Simulation summary

Mn5SiB2 [I4/mcm, No. 140] | r²SCAN+DMFT at 600 K with a fixed double counting | relative DMFT spectral weight of the magnetic ions at the poorer gap edge (taken as 0 for no gap or a gap set by a wide band) 0.00 % | mean long-time local moment on manganese in dynamical mean-field theory 0.95 Bohr magnetons